r2SCAN+rVV10 run on magnesium silver arsenide (MgAgAs) (P4/nmm, #129) finished: energy of formation = -0.35 eV per atom
r2SCAN+U run on NiSn(PO4)2 (P21/m) finished: energy above hull = 33 meV/atom, density = 4.38 g/cm³, formation energy with spin-orbit coupling = -2.151 eV/atom
r2SCAN+rVV10 with HSE06 band edges run on indium sulfide (InS) (R3m, #160), oxygen dopant on a sulfur site (O(S)), 3a (0, 0, 0.5), allowed μi giving the lowest defect ΔHf finished: formation energy with Fermi level at valence band top (charge 0) = 0.75 eV, formation energy with Fermi level at valence band top (charge -1) = 2.95 eV
DFT-HSE06 run on Y40O60 glass, hydrogen dopant on an oxygen site (H(O)) (remark: this method failed its lab check; a learned potential made the glass) finished: standard deviation over sites of the transition level above valence band (+1/0) = 0.28 eV, standard deviation over sites of the transition level above valence band (0/-1) = 0.37 eV
PET-OMAD-S (machine-learned potential) run on Sr-Mg-Pt-Sn compound SrMgPt4Sn2 (R-3m, #166), uniaxially strained by +0.5% along [0001] finished: volume = 19.9 Å³ per atom
DFT-HSE06 run on alpha-quartz GeO2, vacancy-hydrogen pair (v(Ge)–H(i)) (remark: v_Ge–H_i can rearrange into a lower defect; v_Ge can rearrange into a lower defect) finished: binding energy (positive if they attract) (v_Ge(-1) + H_i(+1) → v_Ge–H_i(0)) = 2.94 eV, binding energy (positive if they attract) (v_Ge(-2) + H_i(+1) → v_Ge–H_i(-1)) = 3.25 eV
DFT-r2SCAN run on Ba2MgIn6 (P-3m1), (10-11) surface, ending in half a plane of Mg over 2 In finished: tensile surface stress averaged over directions = 0.4 N/m
r2SCAN+U run on chromium vanadium oxide (CrVO3) (P1, #1) finished: net moment = 0.20 μB per atom
DFT-r2SCAN run on rubidium palladium fluoride (Rb2PdF5) (P4/mmm, #123), external pressure of 7.5 GPa finished: lowest optical phonon at the zone centre (negative if imaginary) = 77.07 cm⁻¹
r2SCAN+U run on MoYSr2O6 double perovskite finished: Curie temperature = 14 K, mean field temperature = 21 K, Curie Weiss temperature = 21 K, magnon bandwidth = 29 meV, spin wave stiffness = 36 meV Å², exchange stiffness = 0.10 pJ/m
DFT-r2SCAN run on In2Ba3O5F2 (I4/mmm, #139) finished: density = 6.29 g/cm³, energy above competing phases = 10 meV/atom, cohesive energy = 5.03 eV/atom
DFT-r2SCAN run on yttrium cobalt gallium germanide (Y2CoGa4Ge2) (I4/mmm, #139) finished: wavelength (dip in reflectance) = 510 nm, reflectance (dip in reflectance) = 47 %
DFT-r2SCAN run on Ag2PHSe4 (P1, #1) finished: electron mass (at 22° from the normal to the bc plane) = 0.23 m_e, electron mass (at 10° from [1−11]) = 0.31 m_e, electron mass (at 18° from [1−1−1]) = 0.47 m_e
r2SCAN+rVV10 shifted to the HSE06 gap run on C14H14BrN (P-1, #2) finished: refractive index at 589 nm (at 52° from c) = 1.73, refractive index at 589 nm (at 44° from b) = 1.79, refractive index at 589 nm (at 42° from a) = 1.93
r2SCAN+rVV10 run on Ga7Te10 (R32), at 600 K finished: frequency below which heat is carried (50%) = 15 cm-1, frequency below which heat is carried (90%) = 51 cm-1
DFT-HSE06 run on Ti2Nb3Cu5 (P4/mmm) finished: theoretical band gap = 0.00 eV
DFT-r2SCAN run on Co-Pt compound Co4Pt (I4/m, #87) finished: electrons per atom (filled shells, Co 3d) = 7.7, band centre from the Fermi level (filled shells, Co 3d) = -2.89 eV, electrons per atom (filled shells, Pt 5d) = 9.0, band centre from the Fermi level (filled shells, Pt 5d) = -4.25 eV
DFT-PBEsol run on ordered Ba0.5Sr0.5Al2O4 (Imm2, #44), hydrogen dopant on an oxygen site (H(O)) (site 2 of 3), with 6.25% hydrogen finished: net spin moment of the cell = 1 μB, largest spin moment on one atom = 0.063 μB
r2SCAN+U run on AgCuPO4 (I-4) finished: Neel temperature = 3.2 K, mean field temperature = 4.9 K, Curie Weiss temperature = -0.81 K, magnon bandwidth = 3.0 meV, fastest magnon speed = 1.7 km/s
DFT-r2SCAN run on yttrium iridium indium boride (Y2Ir5InB2) (P4/mbm, #127) finished: states at the Fermi level per eV per atom of its element (Y 4d) = 0.21, states at the Fermi level per eV per atom of its element (Ir 5d) = 0.25, states at the Fermi level per eV per atom of its element (In 5s) = 0.011, states at the Fermi level per eV per atom of its element (In 5p) = 0.076, states at the Fermi level per eV per atom of its element (B 2p) = 0.081
DFT-r2SCAN run on Zr3RuGa3 (C2/m) finished: resistivity times mean free path along worst axis = 32.7 ×10⁻¹⁶ Ω m²
DFT-r2SCAN run on La-Co-Al compound La5Co2Al3 (Cmcm, #63) finished: colour CIELAB (L*) = 81, colour CIELAB (a*) = -1, colour CIELAB (b*) = 3, colour CIELAB (C*) = 3
r2SCAN+rVV10 run on FeScSe3 (C2/m) finished: largest atomic moment = 3.45 μB, magnetisation = 0.00 T, lead of parallel spins over the best other order = -311 meV per magnetic atom
DFT-r2SCAN run on Ca-Au-In compound CaAuIn (P-6m2, #187) finished: plasma frequency = 5.44 eV, rms Fermi velocity = 8.22 ×10⁵ m/s, resistivity times mean free path = 14.4 ×10⁻¹⁶ Ω m², lowest plasma frequency = 5.22 eV, highest plasma frequency = 5.86 eV, resistivity times mean free path along best axis = 13.5 ×10⁻¹⁶ Ω m²
r2SCAN+U run on Ni3O4 (Cmmm) finished: highest phonon frequency = 663 cm-1, highest longitudinal phonon frequency at gamma = 661 cm-1, mean phonon frequency = 397 cm-1, Debye temperature of the mean phonon frequency = 762 K, widest phonon gap = 0 cm-1, zero point energy = 73.9 meV/atom
DFT-PBEsol run on sodium actinium lead sulfide (NaAcPb2S4) (I4/mmm, #139) finished: bulk modulus = 54 GPa
DFT-r2SCAN run on La-Rh-Cu compound La4Rh3Cu (Pmm2, #25) finished: states at the Fermi level = 0.62 per eV per atom
r2SCAN+rVV10 run on amorphous Si82P13Al5 oxide (remark: a learned potential made the glass) finished: density = 2.274 g/cm³, Young's modulus = 62.800 GPa, mean coordination of the cations = 4.005, mean bond length = 1.616 Å, formation energy = -2.872 eV/atom
r2SCAN+rVV10 run on C8H9N5O2S (P-1, #2) finished: mean electron mass = 6.90 electron masses
DFT-HSE06 run on La18.18Si18.18O63.64 glass, ytterbium dopant on a lanthanum site (Yb(La)) (remark: this method failed its lab check; a learned potential made the glass) finished: standard deviation over sites of the transition level above valence band (0/-1) = 0.27 eV
r2SCAN+rVV10 with HSE06 band edges run on cadmium sulfide (110) (F-43m) deposited on silver phosphate (110) (P-43n) finished: valence offset (film less substrate) = -0.41 eV, conduction offset (film less substrate) = -0.07 eV
DFT-r2SCAN run on Ba-Al compound Ba3Al5 (P6_3/mmc, #194) finished: rms displacement at 298 K (Ba, c) = 0.172 Å, rms displacement at 298 K (Ba, perpendicular to c) = 0.118 Å, rms displacement at 298 K (Al, c) = 0.122 Å, rms displacement at 298 K (Al, perpendicular to c) = 0.120 Å